Simulation summary

1. gold silver chloride AuAgCl₆ (space group R3̄), (0001)-plane biaxial strain: -1.5%, cell clamped out of plane: PBEsol calculated smallest direct gap 0.368 eV
2. ordered Na₀.₅Li₀.₅ScS₂ (space group P3m1), 4 GPa: evGW0@r2SCAN calculated smallest direct gap 4.313 eV
3. RbTe (space group Pbam): HSE06 calculated smallest direct gap 1.724 eV
4. Sb4AlNAs4 (space group I-4), -1% uniaxial strain along [110]: HSE06 (remark: doubtful) calculated smallest direct gap 0.550 eV
5. rubidium lithium aluminum fluoride Rb₂LiAlF₆ (space group Fm3̄m): evGW0@PBEsol calculated smallest direct gap 11.97 eV
6. rhombohedral sulfur (space group R3̄), 0.5 GPa: evGW0@r2SCAN calculated smallest direct gap 4.179 eV
7. Pb₆SSe₆Sn (space group R3m): PBEsol (remark: doubtful: the gap is so narrow that the bands may be crossed or inverted) calculated smallest direct gap 0.018 eV
8. wurtzite AlP (space group P63mc), (11-20) surface, 11.6 Å film: r2SCAN calculated smallest direct gap 2.227 eV [lab value: bulk AlP (F-43m): smallest direct gap 3.6 eV (298 K, at zone centre)]
9. As₂Ge₃Sb (space group C2/m), (001)-plane biaxial strain: +3%, cell clamped out of plane: LDA (remark: doubtful: the gap is so narrow that the bands may be crossed or inverted) calculated smallest direct gap 0.172 eV
10. C₁₄H₆Mn₂O₆ (space group P1̄): rVV10 calculated smallest direct gap 2.218 eV
11. SbNO (space group I212121): HSE06 calculated smallest direct gap 2.957 eV, shear modulus (Hill average) 13.67 GPa, Young's modulus (Hill average) 34.70 GPa, Poisson's ratio (Hill average) 0.269, longitudinal speed of sound in a polycrystal 3.253 km/s, transverse speed of sound in a polycrystal 1.829 km/s
12. Be2CdZnTe4 (space group I-4): DD-RSH-CAM calculated smallest direct gap 3.083 eV